Computed values

| Crystal | Symmetry | Theory | Magnetic moment [μB per formula unit] |
|---|---|---|---|
| cubic NbThN₃ | Pm3̄m | r2SCAN meta-GGA | 0.00 |